DFT results

With r²SCAN, we obtain for double perovskite Sr₂CuOsO₆ a mean spins with what they induce (Cu) of 0.79 μB and a mean spins with what they induce (Os) of 1.78 μB.
With r2SCAN+U, we obtain for CsFeMo2O8 in P-3 a mean spins with what they induce (Fe) of 5 μB.
With r²SCAN, we obtain for gadolinium scandate (GdScO₃) in Pnma, orthorhombic a mean spins with what they induce (Gd) of 7 μB.
Calculations on Na₃GaCr₂O₆ in C2/m, monoclinic with r2SCAN+U yield a mean spins with what they induce (Cr) of 3 μB.
With r2SCAN+U, we obtain for Bi₂MnScO₆ in C2/c, monoclinic a mean spins with what they induce (Mn) of 4 μB.
Calculations on Cs₂TcICl₅ in I4mm, tetragonal with r2SCAN+rVV10 yield a mean spins with what they induce (Tc) of 3 μB.
Calculations on Mo₃SeCl₇ in P3m1, trigonal with r2SCAN+U+rVV10 yield a mean spins with what they induce (Mo) of 3 μB.
With r2SCAN+rVV10, we obtain for FrGdHgSe₃ in Cmcm, orthorhombic a mean spins with what they induce (Gd) of 7 μB.
With r2SCAN+U, we obtain for PtCrTaO₆ in P4₂nm, tetragonal a mean spins with what they induce (Cr) of 3 μB.
Calculations on SrCaMn₂O₆ in Cmmm, orthorhombic with r²SCAN yield a mean spins with what they induce (Mn) of 2.9 μB.
Calculations on Cs₂LiMnBr₅ in Cmc2₁, orthorhombic with r2SCAN+U+rVV10 yield a mean spins with what they induce (Mn) of 5 μB.
With r²SCAN, we obtain for CuFeCr₂O₇ in P1, triclinic a mean spins with what they induce (Cu) of 0.75 μB and a mean spins with what they induce (Fe) of 4.59 μB.